First-principles data

## ScHf4Fe5 (space group P4/mmm, No. 123), 57Fe Mössbauer spectrum
r2SCAN results
average isomer shift relative to α-Fe: -0.15 mm/s